Simulation summary

According to r²SCAN+rVV10, Mn3Po2Te (Pmmn) has a mean atomic volume of 30.0 Å^3/atom. According to PET-OMat-S (machine-learned potential), NiPd5In4 (C2/m) has a modulus of rigidity (Hill average) of 21.80 GPa, a Young's modulus E in the Hill approximation of 60.82 GPa, a Hill-averaged Poisson ratio of 0.395, a longitudinal wave speed c_L in a polycrystal of 3.710 km/s, a polycrystalline shear wave velocity of 1.548 km/s and a Debye temperature (elastic) of 194.8 K. According to r²SCAN+U, K2NaFeO3 (Cmme) has an electric field gradient (EFG) V_zz at sodium nuclei of -1.15 ×10²¹ V/m², an EFG asymmetry (Na) of 0.32, a magnitude of the Na quadrupole coupling constant of 2.90 MHz, a highest pure quadrupole resonance frequency of sodium of 1.48 MHz, an electric field gradient (EFG) V_zz at iron nuclei of -5.40 ×10²¹ V/m² and an EFG asymmetry (Fe) of 0.28. According to r²SCAN+rVV10, RbCuPuTeSe2 (P2_1/m) has a magnetization of 0.28 T and a spin polarisation P(E_F) of 86 %.